First-principles data

| formula | symmetry | case | theory | remark | result |
|---|---|---|---|---|---|
| monoclinic Cs3NaAu2As2 | Pm, no. 6 | - | r2SCAN+rVV10 | - | energy of formation -0.56 eV per atom |
| scheelite-type LuVO4 | I41/a | interstitial H | r2SCAN with HSE06 band edges | - | emission width at 300 K (hole capture at charge 0) 0.65 eV |
| amorphous (HfO2)0.742(Nb2O5)0.145(Al2O3)0.113 | - | - | r2SCAN+rVV10 | a learned potential made the glass | electronic dielectric constant 4.38; static dielectric constant 20.4 |
| tetragonal NaScTe | I4/mmm, no. 139 | - | PBEsol, with faces that a learned potential relaxed and DFT didn't | - | formation energy of a 5 nm particle, from slabs that a learned potential relaxed and DFT didn't -0.656 eV per atom |